Simulation summary

According to HSE06 + spin-orbit coupling, the GaAs<sub>1−x</sub>Sb<sub>x</sub> (x = 0.4375)/GaAs<sub>1−x</sub>Sb<sub>x</sub> (x = 0.625) heterojunction on GaAs<sub>0.5625</sub>Sb<sub>0.4375</sub>(001) has a conduction band discontinuity ΔE<sub>c</sub> (positive if higher in GaAs<sub>0.375</sub>Sb<sub>0.625</sub>) of 0.107 eV, a valence band discontinuity ΔE<sub>v</sub> (positive if higher in GaAs<sub>0.5625</sub>Sb<sub>0.4375</sub>) of -0.199 eV, a calculated E<sub>g</sub>(GaAs<sub>0.5625</sub>Sb<sub>0.4375</sub>) of 0.758 eV and a calculated E<sub>g</sub>(GaAs<sub>0.375</sub>Sb<sub>0.625</sub>) of 0.666 eV.
At the HSE06 + spin-orbit coupling level, the In<sub>x</sub>Al<sub>1−x</sub>As (x = 0.4375)/GaP<sub>1−x</sub>Sb<sub>x</sub> (x = 0.625) heterojunction on AlAs<sub>0.625</sub>Sb<sub>0.375</sub>(001) shows a conduction band discontinuity ΔE<sub>c</sub> (positive if higher in GaP<sub>0.375</sub>Sb<sub>0.625</sub>) of 0.169 eV, a valence band discontinuity ΔE<sub>v</sub> (positive if higher in In<sub>0.4375</sub>Al<sub>0.5625</sub>As) of -0.713 eV, a calculated E<sub>g</sub>(In<sub>0.4375</sub>Al<sub>0.5625</sub>As) of 1.584 eV and a calculated E<sub>g</sub>(GaP<sub>0.375</sub>Sb<sub>0.625</sub>) of 1.039 eV.
According to HSE06 + spin-orbit coupling, In0.25Ga0.75N/Al0.8125Ga0.1875N on GaN(0001) has a conduction band discontinuity ΔE<sub>c</sub> (positive if higher in Al<sub>0.8125</sub>Ga<sub>0.1875</sub>N) of 1.68 eV, a calculated E<sub>g</sub>(In<sub>0.25</sub>Ga<sub>0.75</sub>N) of 2.30 eV and a calculated E<sub>g</sub>(Al<sub>0.8125</sub>Ga<sub>0.1875</sub>N) of 4.67 eV.
At the a dielectric-dependent hybrid + spin-orbit coupling level, LaScO3/PbHf0.5Ge0.5O3 on LaScO3(001) (remark: this method failed a lab check: barrier for electrons) shows a conduction band discontinuity ΔE<sub>c</sub> (positive if higher in PbHf<sub>0.5</sub>Ge<sub>0.5</sub>O<sub>3</sub>) of -2.223 eV.